r2SCAN+U run on MnPd2F6 (space group Cmmm) finished: unit cell volume = 495.4 Å³, number of atoms in the cell = 36
PET-OMat-S (machine-learned potential) run on Zr4CoPd (space group I422) finished: unit cell volume = 232.4 Å³, number of atoms in the cell = 12
PET-OMAD-S (machine-learned potential) run on β-Zr (space group Im-3m) finished: unit cell volume (2 atoms) = 43.54 Å³
DFT (r2SCAN) run on Mn2Co3Si (space group Cmmm) finished: unit cell volume = 268.0 Å³, number of formula units Z = 4, volume per atom = 11.17 Å³
DFT (r2SCAN) run on Ba4GeAs (space group P4/mmm) finished: unit cell volume (6 atoms) = 250.0 Å³
r2SCAN+rVV10+SOC run on Rh3AsP (space group I212121) finished: unit cell volume (Z = 4) = 289.9 Å³
hybrid DFT (HSE06) run on Ca2CdP2 (space group Cmc21) finished: unit cell volume = 477.2 Å³, number of formula units Z = 4, volume per atom = 23.86 Å³
DFT (r2SCAN) run on Na2HfTeO6 (space group P-31c) finished: unit cell volume (20 atoms) = 271.8 Å³, volume per atom = 13.59 Å³
DFT (r2SCAN) run on NaNO2 (space group C2) (remark: doubtful: it relaxed to a cell whose proportions differ from the given one's by over 8%) finished: unit cell volume (Z = 2) = 103.7 Å³, volume per atom = 12.96 Å³
DFT (PBEsol) run on SnSi3O8 (space group P3) finished: unit cell volume = 210.8 Å³, number of formula units Z = 1
DFT (r2SCAN) run on cubic NiAs2 finished: unit cell volume (12 atoms) = 189.8 Å³
DFT (r2SCAN) run on TaIr (space group Pmma) finished: unit cell volume (Z = 6) = 190.2 Å³, volume per atom = 15.85 Å³
r2SCAN+D3(BJ) run on K3Au3Sb2 (space group R-3m) finished: unit cell volume (hexagonal axes) = 707.9 Å³, number of atoms in the cell = 24
r2SCANh run on ZrTi7(CO3)16 (space group P-1) finished: unit cell volume = 847.4 Å³, number of atoms in the cell = 72, volume per atom = 11.77 Å³
hybrid DFT (HSE06) run on tetragonal InTe finished: unit cell volume = 530.1 Å³, number of formula units Z = 8
DFT (r2SCAN) run on RaTa2N4 (space group Amm2) finished: unit cell volume (14 atoms) = 254.9 Å³